{"compound": "ZnSe", "space_group": "P6_3/mmc", "method": "optB88-vdW", "calculated band gap E_g [eV]": 0.00, "measured": "ZnSe (zincblende, F-43m): band gap 2.7 eV (298 K)"}
{"compound": "LaScO3", "space_group": "Imma", "method": "DFT-r2SCAN", "enthalpy of formation [eV/atom]": -3.82}
{"compound": "BeZnSe2", "space_group": "R3m", "system": "biaxial ε_∥ = +1%, (0001) plane", "method": "PET-OMAD-S (machine-learned potential)", "κ_l,avg (300 K) [W/m-K]": 21.69, "phonon thermal conductivity perpendicular to the c-axis at 300 K [W/m-K]": 23.47, "lattice thermal conductivity κ_L along c at 300 K [W/m-K]": 18.12, "isotropic average of the lattice thermal conductivity tensor at 300 K in the absence of isotopic disorder [W/m-K]": 23.79}
{"compound": "Hg7Te6I2", "space_group": "Imm2", "method": "DFT-r2SCAN", "enthalpy of formation [eV/atom]": -0.24}